Simulation summary

zinc(II) oxide (ZnO)
functional: revPBE+D3
conventional cell volume: 49.50 Å³
number of atoms in the cell: 4

chalcopyrite copper aluminum telluride
functional: PET-OMAD-S (machine-learned potential)
conventional cell volume (Z = 4): 431.5 Å³

SrBaZr<sub>2</sub>O<sub>6</sub> (space group P4/mmm)
functional: LDA
conventional cell volume: 140.7 Å³
number of formula units Z: 1

AlB<sub>3</sub>P<sub>4</sub> (space group P-43m)
functional: PBEsol
conventional cell volume (Z = 1): 109.5 Å³